Simulation summary

| Formula | Space group | Method | Remark | Result |
|---|---|---|---|---|
| TiNbZn | Imm2 | r2SCAN meta-GGA | - | unit cell volume 98.22 Å³; number of formula units Z 2 |
| P2-sodium cobalt oxide | #194 | r2SCAN meta-GGA | - | cell volume V 74.64 Å³; number of formula units Z 2 |
| β-Ge3N4 | P63/m | HSEsol | - | unit-cell volume 169.1 Å³; number of formula units Z 2 |
| ThTi$_2$H$_6$ | R3 | DFT (PBEsol) | - | unit-cell volume (hexagonal axes, Z = 6) 472.5 Å³; volume per atom 8.750 Å³ |
| SrPdPtGa2 | P4/nmm | r2SCAN meta-GGA | - | volume of the conventional unit cell (10 atoms) 198.2 Å³ |
| Li4PaU3S8 | R-3m | r2SCAN meta-GGA | - | conventional cell volume (hexagonal axes, 48 atoms) 1004 Å³ |
| InLi$_3$Rb$_2$S$_4$ | #26 | r2SCAN meta-GGA | - | volume of the conventional unit cell (Z = 4) 919.6 Å³; volume per atom 22.99 Å³ |
| In$_2$VTi$_3$Hf$_2$C$_2$ | #69 | r2SCAN meta-GGA | - | volume of the conventional unit cell 635.6 Å³; number of atoms in the cell 40; volume per atom 15.89 Å³ |
| HfCaN$_2$O$_8$ | #147 | DFT (PBEsol) | - | cell volume V 129.1 Å³; number of atoms in the cell 12 |
| GaZnTiLi | #47 | HSE06 hybrid DFT | - | unit-cell volume (Z = 1) 60.63 Å³ |
| CoCu3Al3 | R3m | HSE06 hybrid DFT | doubtful | unit cell volume (hexagonal axes) 277.5 Å³; number of atoms in the cell 21; volume per atom 13.21 Å³ |
| 9R-zinc(II) sulfide | - | Stillinger-Weber (force field) | - | conventional cell volume (hexagonal axes, Z = 9) 355.3 Å³ |
| Th3ZrNi4Sn4 | P-43m | r2SCAN+rVV10 | - | conventional cell volume (12 atoms) 266.8 Å³ |
| ZrMgNa$_2$Se$_4$ | #10 | MACE-MPA-0 (machine-learned potential) | - | unit cell volume (Z = 1) 189.1 Å³; volume per atom 23.64 Å³ |
| tin monocarbide | #187 | DFT-LDA | - | cell volume V (4 atoms) 71.29 Å³; volume per atom 17.82 Å³ |
| ZrIBr$_2$ | #59 | r2SCAN+rVV10 | - | volume of the conventional unit cell (16 atoms) 539.8 Å³ |